Computed values

## PrMg(100)/BaS(100) stack
r2SCAN+rVV10 with HSE06 band edges results
remark: this method failed a lab check: a barrier's change between two metals on one substrate; 4f levels left out
n-type Schottky barrier: 0.147 eV
p-type Schottky barrier: 2.92 eV

## Ti5Si3(10-10)/Mg3P2O8(011) stack
r2SCAN+rVV10 with HSE06 band edges results
remark: this method failed a lab check: a barrier's change between two metals on one substrate
n-type Schottky barrier: 1.82 eV
p-type Schottky barrier: 5.42 eV

## ZrOs on GaAs(001)
r2SCAN with HSE06 band edges results
remark: this method failed its lab check
n-type Schottky barrier: 0.41 eV
p-type Schottky barrier: 0.81 eV

## NbRu(111)/BaTe3(100) stack
r2SCAN+rVV10 with HSE06 band edges results
remark: this method failed a lab check: a barrier's change between two metals on one substrate
n-type Schottky barrier: 1.04 eV
p-type Schottky barrier: 0.34 eV